Simulation summary

Hf5Ir3 intermetallic (space group P6_122, hexagonal) was studied in r2SCAN meta-GGA, where its energy above the convex hull equals 4 meV atom⁻¹, its cohesive energy equals 7.52 eV per atom, its total density of states (TDOS) at E_F equals 0.80 per eV per atom, its band-structure Sommerfeld coefficient γ_band equals 15.12 mJ/(mol K²), its crystal density equals 16.08 g/cm^3 and its formation energy with SOC equals -0.880 eV per atom.
Within PET-OMAD-S (machine-learned potential), CuSn2 intermetallic (space group Fm-3m, cubic) is found to have a lowest zone-center optical phonon frequency (negative if imaginary) of 115.7 cm^-1, a mean coefficient of linear thermal expansion at T = 300 K of 22.81 ppm/°C, an average Grüneisen parameter at 300 K of 2.651, an isobaric heat capacity at 300 K of 77.07 J/(mol K) and an entropy (298.15 K) of 132.87 J/(mol K).
Within r2SCAN meta-GGA, Ti3TaRh intermetallic (space group C2/m, monoclinic) is found to have an energy above the convex hull of 51 meV atom⁻¹, a cohesive energy of 5.84 eV per atom, a total density of states (TDOS) at E_F of 1.04 per eV per atom, a band-structure Sommerfeld coefficient γ_band of 12.30 mJ/(mol K²), a crystal density of 8.78 g/cm^3 and a formation energy with SOC of -0.355 eV per atom.
Within r2SCAN meta-GGA, SrLa2Ir intermetallic (space group R3m, rhombohedral) is found to have a cohesive energy of 4.71 eV per atom, a total density of states (TDOS) at E_F of 0.74 per eV per atom, a band-structure Sommerfeld coefficient γ_band of 7.00 mJ/(mol K²), a crystal density of 5.80 g/cm^3 and a formation energy with SOC of -0.492 eV per atom.
Within r2SCAN meta-GGA, La4Ag3Au intermetallic (space group Pmm2, orthorhombic) is found to have an energy above the convex hull of 9 meV atom⁻¹, a cohesive energy of 3.89 eV per atom, a total density of states (TDOS) at E_F of 0.70 per eV per atom, a band-structure Sommerfeld coefficient γ_band of 13.20 mJ/(mol K²), a crystal density of 7.84 g/cm^3 and a formation energy with SOC of -0.427 eV per atom.
Within PBEsol+DMFT, Ti2W3 intermetallic (space group R-3m, rhombohedral) is found to have a Sommerfeld coefficient γ of 14.565 mJ/(mol K²).
Within r2SCAN meta-GGA, MgPd5Al intermetallic (space group P4/mmm, tetragonal) is found to have an energy above the convex hull of 97 meV atom⁻¹, a cohesive energy of 4.22 eV per atom, a total density of states (TDOS) at E_F of 0.43 per eV per atom, a band-structure Sommerfeld coefficient γ_band of 7.07 mJ/(mol K²) and a crystal density of 8.82 g/cm^3.
titanium zirconium nitride (Ti2ZrN3) (space group I4/mmm, tetragonal) was studied in PET-OMAD-S (machine-learned potential), where its lowest zone-center optical phonon frequency (negative if imaginary) equals 179.5 cm^-1, its mean coefficient of linear thermal expansion at T = 300 K equals 6.524 ppm/°C, its average Grüneisen parameter at 300 K equals 1.580, its isobaric heat capacity at 300 K equals 115.08 J/(mol K) and its entropy (298.15 K) equals 104.46 J/(mol K).
lanthanum nickel indium boride (La4Ni2InB6) (space group R-3m, rhombohedral) was studied in r2SCAN meta-GGA, where its energy above the convex hull equals 21 meV atom⁻¹, its cohesive energy equals 5.49 eV per atom, its total density of states (TDOS) at E_F equals 0.31 per eV per atom, its band-structure Sommerfeld coefficient γ_band equals 9.5 mJ/(mol K²) and its crystal density equals 6.86 g/cm^3.
Within r²SCAN+rVV10, amorphous silicon germanium oxide (Ge/(Si+Ge) = 0.05) (remark: a learned potential made the glass; the cells have voids) is found to have a vibrational entropy at 300 K of 1.71 k_B per atom and a zero-point energy per atom of 104 meV atom⁻¹.
bismuth gold scandium oxide (BiAuSc2O6) (space group Cm, monoclinic) was studied in PET-MAD, harmonic, on a structure that the potential relaxed and DFT didn't, where its upper-to-lower edge frequency ratio of the lowest phonon band gap (machine-learning potential, 1 if no gap) equals 1, its vibrational zero-point energy calculated with a machine learning force field equals 59.9 meV atom⁻¹ and its MLIP vibrational entropy S_vib at 298 K equals 221 J/(mol K).
Within PBEsol+DMFT, Ni2Co3Ru5 intermetallic (space group Amm2, orthorhombic) (Amm2 order with 30% unlike pairs) is found to have a Sommerfeld coefficient γ of 68.09 mJ/(mol K²).
yttrium manganese sulfide (YMnS3) (space group Pnma, orthorhombic) was studied in r2SCAN meta-GGA, where its energy above the convex hull equals 15 meV atom⁻¹, its cohesive energy equals 4.89 eV per atom, its total density of states (TDOS) at E_F equals 0.11 per eV per atom, its band-structure Sommerfeld coefficient γ_band equals 1.30 mJ/(mol K²) and its crystal density equals 4.07 g/cm^3.
Within r2SCAN meta-GGA, HfRhCu2 intermetallic (space group I4/mmm, tetragonal) is found to have an energy above the convex hull of 0.0 meV atom⁻¹, a cohesive energy of 5.38 eV per atom, a total density of states (TDOS) at E_F of 0.32 per eV per atom, a band-structure Sommerfeld coefficient γ_band of 3.04 mJ/(mol K²), a crystal density of 11.93 g/cm^3 and a formation energy with SOC of -0.481 eV per atom.
Within r²SCAN, harmonic, at constant volume, nickel zinc germanide (Ni5Zn2Ge) (space group I4/mmm, tetragonal) is found to have a harmonic heat capacity at 298 K by r2SCAN of 186.4 J/(mol K).
Within r2SCAN meta-GGA, Cu3(PO4)F3 (space group R3) is found to have a phonon contribution to the entropy (T = 50 K) of 33 J/(mol K), a phonon contribution to the entropy (T = 100 K) of 86 J/(mol K), a phonon contribution to the entropy (T = 200 K) of 179 J/(mol K), a phonon contribution to the entropy (T = 298 K) of 254 J/(mol K), a phonon contribution to the entropy (T = 600 K) of 415 J/(mol K) and a phonon contribution to the entropy (T = 1000 K) of 547 J/(mol K).
Within r2SCAN meta-GGA, Sc3CoIn3Sn2 intermetallic (space group P-62m, hexagonal) is found to have an energy above the convex hull of 55 meV atom⁻¹, a cohesive energy of 3.83 eV per atom, a total density of states (TDOS) at E_F of 0.34 per eV per atom, a band-structure Sommerfeld coefficient γ_band of 7.20 mJ/(mol K²), a crystal density of 6.66 g/cm^3 and a formation energy with SOC of -0.438 eV per atom.
Ca5Pt intermetallic (space group C2/m, monoclinic) was studied in r2SCAN meta-GGA, where its energy above the convex hull equals 96 meV atom⁻¹, its cohesive energy equals 3.02 eV per atom, its total density of states (TDOS) at E_F equals 0.67 per eV per atom, its band-structure Sommerfeld coefficient γ_band equals 9.48 mJ/(mol K²), its crystal density equals 3.14 g/cm^3 and its formation energy with SOC equals -0.320 eV per atom.
The (110) face of Zr2TaFe intermetallic (space group P4mm, tetragonal) (8.8 Å film) was studied in PBEsol+DMFT, where its Sommerfeld coefficient γ equals 14.520 mJ/(mol K²).
WMo intermetallic (space group Cmmm, orthorhombic) was studied in r2SCAN meta-GGA, where its lowest zone-center optical phonon frequency (negative if imaginary) equals 142.6 cm^-1, its mean coefficient of linear thermal expansion at T = 300 K equals 4.664 ppm/°C, its average Grüneisen parameter at 300 K equals 1.669, its isobaric heat capacity at 300 K equals 47.74 J/(mol K) and its entropy (298.15 K) equals 60.90 J/(mol K).
Ba2Cu7(AsO4)6 (space group P-1, triclinic) was studied in r2SCAN meta-GGA, where its phonon contribution to the entropy (T = 50 K) equals 70 J/(mol K), its phonon contribution to the entropy (T = 100 K) equals 234 J/(mol K), its phonon contribution to the entropy (T = 200 K) equals 558 J/(mol K), its phonon contribution to the entropy (T = 298 K) equals 819 J/(mol K), its phonon contribution to the entropy (T = 600 K) equals 1392 J/(mol K) and its phonon contribution to the entropy (T = 1000 K) equals 1864 J/(mol K).
MgLaRh4 intermetallic (space group F-43m, cubic) was studied in PBEsol+DMFT, where its Sommerfeld coefficient γ equals 13.626 mJ/(mol K²).
L10 CoNi (space group P4/mmm, tetragonal) was studied in r2SCAN meta-GGA, where its heat capacity at constant volume (50 K) equals 6.6 J/(mol K), its heat capacity at constant volume (100 K) equals 24.8 J/(mol K), its heat capacity at constant volume (200 K) equals 41.0 J/(mol K), its heat capacity at constant volume (298 K) equals 45.6 J/(mol K), its heat capacity at constant volume (600 K) equals 48.8 J/(mol K) and its heat capacity at constant volume (1000 K) equals 49.4 J/(mol K).
Within r2SCAN meta-GGA, Ba4Ag intermetallic (space group Pm-3m, cubic) is found to have an energy above the convex hull of 37 meV atom⁻¹, a cohesive energy of 2.27 eV per atom, a total density of states (TDOS) at E_F of 0.71 per eV per atom, a band-structure Sommerfeld coefficient γ_band of 8.35 mJ/(mol K²) and a crystal density of 3.69 g/cm^3.